Computed values

[r2SCAN+U+rVV10 shifted to the HSE06 gap] NiC4O4·6H2O in P2_1/c: long-wavelength refractive index = 1.63, ε_inf = 2.66, index of refraction n for 589 nm light = 1.66, long-wavelength birefringence = 0.213, birefringence at 589 nm = 0.235, Abbe number Vd = 37
[r2SCAN shifted to the HSE06 gap] Mg2UO2(PO4)2 in C2/m: long-wavelength refractive index = 1.75, ε_inf = 3.05, index of refraction n for 589 nm light = 1.78, long-wavelength birefringence = 0.093, birefringence at 589 nm = 0.095, Abbe number Vd = 31
[r2SCAN+U shifted to the HSE06 gap] CaLaFeO4 in C222_1: long-wavelength refractive index = 2.10, ε_inf = 4.40, index of refraction n for 589 nm light = 2.16, long-wavelength birefringence = 0.010, birefringence at 589 nm = 0.006, Abbe number Vd = 23
[r2SCAN shifted to the HSE06 gap] Sm2SiO4Se in Pbcm: long-wavelength refractive index = 2.18, ε_inf = 4.73, index of refraction n for 589 nm light = 2.26, long-wavelength birefringence = 0.034, birefringence at 589 nm = 0.032, Abbe number Vd = 20
[r2SCAN shifted to the HSE06 gap] Na4P2S6 in C2/m: long-wavelength refractive index = 2.02, ε_inf = 4.08, index of refraction n for 589 nm light = 2.09, long-wavelength birefringence = 0.143, birefringence at 589 nm = 0.155, Abbe number Vd = 21
[r2SCAN shifted to the HSE06 gap] K3ReF8 in P6_3mc: long-wavelength refractive index = 1.52, ε_inf = 2.30, index of refraction n for 589 nm light = 1.53, long-wavelength birefringence = 0.001, birefringence at 589 nm = 0.000, Abbe number Vd = 60
[r2SCAN shifted to the HSE06 gap] CaHf(BO3)2 in R-3: long-wavelength refractive index = 1.75, ε_inf = 3.08, index of refraction n for 589 nm light = 1.77, long-wavelength birefringence = 0.068, birefringence at 589 nm = 0.071, Abbe number Vd = 61
[r2SCAN+rVV10 shifted to the HSE06 gap] Na2USb2S6 in C2/m: long-wavelength refractive index = 2.61, ε_inf = 6.80, index of refraction n for 589 nm light = 2.81, long-wavelength birefringence = 0.393, birefringence at 589 nm = 0.512, direct absorption onset at α = 1 μm⁻¹ = 2.88 eV
[r2SCAN+rVV10 shifted to the HSE06 gap] C17H13NO in P-1: long-wavelength refractive index = 1.93, ε_inf = 3.72, index of refraction n for 589 nm light = 2.05, long-wavelength birefringence = 0.585, birefringence at 589 nm = 0.728, Abbe number Vd = 8.7
[r2SCAN shifted to the HSE06 gap] La2MgPdO6 in P2_1/c: long-wavelength refractive index = 2.27, ε_inf = 5.15, index of refraction n for 589 nm light = 2.36, long-wavelength birefringence = 0.026, birefringence at 589 nm = 0.030, Abbe number Vd = 18
[r2SCAN+rVV10 shifted to the HSE06 gap] LiTaCl6 in P-31m: long-wavelength refractive index = 1.94, ε_inf = 3.77, index of refraction n for 589 nm light = 2.02, long-wavelength birefringence = 0.039, birefringence at 589 nm = 0.043, Abbe number Vd = 16
[r2SCAN+U shifted to the HSE06 gap] ZnV3(P2O7)2 in P2_1/c: long-wavelength refractive index = 1.78, ε_inf = 3.15, index of refraction n for 589 nm light = 1.80, long-wavelength birefringence = 0.032, birefringence at 589 nm = 0.040, direct absorption onset at α = 1 μm⁻¹ = 3.24 eV
[r2SCAN+rVV10 shifted to the HSE06 gap] C7H12AgNO3S in C2: long-wavelength refractive index = 1.68, ε_inf = 2.82, index of refraction n for 589 nm light = 1.70, long-wavelength birefringence = 0.056, birefringence at 589 nm = 0.060, Abbe number Vd = 39
[r2SCAN shifted to the HSE06 gap] EuY(BO3)2 in R-3: long-wavelength refractive index = 1.77, ε_inf = 3.14, index of refraction n for 589 nm light = 1.82, long-wavelength birefringence = 0.107, birefringence at 589 nm = 0.139, Abbe number Vd = 17
[r2SCAN+U shifted to the HSE06 gap] CsGaUBr6 in P-31c: long-wavelength refractive index = 1.76, ε_inf = 3.11, index of refraction n for 589 nm light = 1.82, long-wavelength birefringence = 0.056, birefringence at 589 nm = 0.081, direct absorption onset at α = 1 μm⁻¹ = 2.65 eV
[r2SCAN+rVV10 shifted to the HSE06 gap] Sr4BiI5 in C2/m: long-wavelength refractive index = 2.11, ε_inf = 4.45, index of refraction n for 589 nm light = 2.32, long-wavelength birefringence = 0.043, birefringence at 589 nm = 0.204, direct absorption onset at α = 1 μm⁻¹ = 2.03 eV